Computed values

- AgCrHfS4 (P2): r2SCAN effective hole mass 12° away from the [10−1] direction 0.54 m_e, effective hole mass 15° away from the [101] direction 0.61 m_e, effective mass of holes in the b direction 4.4 m_e
- Fd-3m TiW(110) [bcc (110)] on Cmc21 HfGeTe4(010): r2SCAN+rVV10 (remark: this method failed a lab check: work of separation) interfacial work of separation 2.10 J/m²
- NaLi2NpO4 (I-4m2): r2SCAN+U energy above the convex hull 41 meV atom⁻¹, ρ 6.13 g/cm^3
- Sn2(SO4)3 (P-1), point defect F_O, Wyck. 2i, x/a = 0.32, y/b = 0.39, z/c = 0.86: HSE06 (+1/-1) thermodynamic transition level above the valence band edge 2.42 eV, (+1/-1) thermodynamic transition level below the conduction band edge 2.20 eV
- HfZr5N6 (C2/m): r2SCAN NN Hf–N separation 2.25 Å, NN Zr–N separation 2.29 Å
- AgSn(SO4)2 (R-3): r2SCAN energy above the convex hull 108 meV atom⁻¹, atomization energy per atom 4.13 eV atom⁻¹, ρ 4.59 g/cm^3, formation energy per atom including spin-orbit coupling -1.227 eV atom⁻¹
- Nb2O2(SO4)3 (Pna21), Ti on Nb's site, site 4a at 0.12 0.62 0.05: r2SCAN with HSE06 band edges unpaired-spin count for q = +2 1, unpaired-spin count for q = +1 0.00, unpaired-spin count for q = 0 1, unpaired-spin count for q = -1 0.00
- ScPt2Zn (I4/mmm), ε_[100] = -1.5%, uniaxial: HISS cell volume per atom 15.5 Å³ per atom